{"formula": "K2NiF4-type strontium orthostannate", "sg": "I4/mmm, no. 139", "xc": "r²SCAN", "unit cell volume (Z = 2) [Å³]": 208.9}
{"formula": "tetragonal Cd2BeSSe2", "sg": "I-4m2, no. 119", "xc": "GGA-PBE", "cell volume [Å³]": 287.3, "number of atoms in the cell": 12}
{"formula": "tetragonal BaSc2Os", "sg": "P4/nmm, no. 129", "xc": "r²SCAN", "cell volume (8 atoms) [Å³]": 274.0, "volume per atom [Å³]": 34.25}
{"formula": "wurtzstannite Cu2HgGeS4", "xc": "HISS", "unit cell volume [Å³]": 319.0, "number of atoms in the cell": 16, "volume per atom [Å³]": 19.94}
{"formula": "monoclinic ordered Cs0.5Rb0.5KPdTe2", "sg": "C2, no. 5", "xc": "r²SCAN", "unit cell volume (20 atoms) [Å³]": 706.9, "volume per atom [Å³]": 35.34}
{"formula": "orthorhombic B4AlSb3As2", "sg": "Imm2, no. 44", "xc": "BEEF-vdW", "volume of the conventional unit cell (20 atoms) [Å³]": 371.2}
{"formula": "monoclinic calcium peroxide", "sg": "C2/c, no. 15", "xc": "r2SCAN+rVV10", "cell volume V [Å³]": 145.9, "number of atoms in the cell": 12}
{"formula": "cubic HfZrPtCo", "sg": "F-43m, no. 216", "xc": "GGA-PBEsol", "volume of the unit cell [Å³]": 268.6, "number of formula units Z": 4, "volume per atom [Å³]": 16.79}
{"formula": "Ba4Mn3SiO12", "sg": "R-3m", "xc": "r²SCAN", "conventional cell volume (hexagonal axes, 60 atoms) [Å³]": 744.6, "volume per atom [Å³]": 12.41}
{"formula": "cubic BaGe2Se5", "sg": "Fd-3m, no. 227", "xc": "r2SCAN+rVV10", "cell volume V (Z = 16) [Å³]": 3831, "volume per atom [Å³]": 29.93}
{"formula": "trigonal HfZrSbAs", "sg": "P3m1, no. 156", "xc": "r²SCAN", "cell volume V [Å³]": 352.5, "number of formula units Z": 4, "volume per atom [Å³]": 22.03}
{"formula": "trigonal TaWNb2C4", "sg": "P3m1, no. 156", "xc": "GGA-PBEsol", "unit cell volume (8 atoms) [Å³]": 88.33}
{"formula": "orthorhombic Ag2Cu4Al", "sg": "Imm2, no. 44", "xc": "SOGGA", "volume of the unit cell [Å³]": 185.0, "number of formula units Z": 2}
{"formula": "tetragonal ordered Ba0.5Ca0.5WO4", "sg": "I-4, no. 82", "xc": "PET-OMAD-S (machine-learned potential)", "unit-cell volume (24 atoms) [Å³]": 352.9, "volume per atom [Å³]": 14.70}
{"formula": "orthorhombic MgGaBr3", "sg": "Pnma, no. 62", "xc": "r²SCAN", "volume of the unit cell [Å³]": 575.2, "number of atoms in the cell": 20}
{"formula": "monoclinic Zn5HgS6", "sg": "Pm, no. 6", "xc": "MACE-MPA-0+D3(BJ) (machine-learned potential)", "unit-cell volume (Z = 1) [Å³]": 245.7}
{"formula": "monoclinic Cd3Mg3S4Se2", "sg": "C2/m, no. 12", "xc": "HSE06", "cell volume V (Z = 2) [Å³]": 477.1}
{"formula": "Tl2CeSmS4", "sg": "P2/m", "xc": "r2SCAN+rVV10", "unit-cell volume (8 atoms) [Å³]": 219.8}
{"formula": "cubic TaW2Ru", "sg": "F-43m, no. 216", "xc": "LAK", "unit-cell volume [Å³]": 260.1, "number of formula units Z": 4, "volume per atom [Å³]": 16.26}
{"formula": "Bi4SnS4", "sg": "C2/m", "xc": "r²SCAN", "cell volume V [Å³]": 546.5, "number of atoms in the cell": 18}
{"formula": "rhombohedral Ga3Al4P3As4", "sg": "R3m, no. 160", "xc": "GFN1-xTB (tight binding)", "unit-cell volume (hexagonal axes) [Å³]": 931.6, "number of formula units Z": 3, "volume per atom [Å³]": 22.18}
{"formula": "tetragonal LiAgB2S4", "sg": "I-4, no. 82", "xc": "GGA-PBEsol", "unit cell volume (Z = 2) [Å³]": 242.7, "volume per atom [Å³]": 15.17}
{"formula": "orthorhombic Ga3AsSb2", "sg": "Cmc21, no. 36", "xc": "MACE-MPA-0 (machine-learned potential)", "unit cell volume (24 atoms) [Å³]": 665.0, "volume per atom [Å³]": 27.71}
{"formula": "tetragonal Ba2ZrMnO6", "sg": "P4/mmm, no. 123", "xc": "PET-OMat-S (machine-learned potential)", "remark": "not the ground state", "conventional cell volume (Z = 1) [Å³]": 139.1, "volume per atom [Å³]": 13.91}
{"formula": "cubic Y3MgO", "sg": "Pm-3m, no. 221", "xc": "r²SCAN", "unit cell volume (5 atoms) [Å³]": 113.0, "volume per atom [Å³]": 22.60}
{"formula": "tetradymite-type Bi2Te2Se", "xc": "r2SCAN+rVV10", "volume of the unit cell (hexagonal axes, Z = 3) [Å³]": 495.9}
{"formula": "monoclinic Co3NiSn2", "sg": "P21/m, no. 11", "xc": "r²SCAN", "volume of the unit cell (Z = 2) [Å³]": 166.4, "volume per atom [Å³]": 13.87}
{"formula": "half-Heusler yttrium platinum antimonide", "xc": "HSE06", "unit cell volume (12 atoms) [Å³]": 282.8, "volume per atom [Å³]": 23.57}
{"formula": "orthorhombic TiIrAl2", "sg": "Cmmm, no. 65", "xc": "GGA-PBEsol", "remark": "doubtful: it relaxed to a cell whose proportions differ from the given one's by over 8%", "cell volume [Å³]": 117.6, "number of atoms in the cell": 8}
{"formula": "hexagonal SrCu2Ga3", "sg": "P6/mmm, no. 191", "xc": "r²SCAN", "volume of the conventional unit cell (6 atoms) [Å³]": 105.2}
{"formula": "cubic ordered MgSe0.75S0.25", "sg": "Pm-3m, no. 221", "xc": "LDA", "cell volume V (8 atoms) [Å³]": 155.6}
{"formula": "tetragonal Ti4VGa5", "sg": "P4/mmm, no. 123", "xc": "r²SCAN", "volume of the unit cell [Å³]": 152.1, "number of atoms in the cell": 10}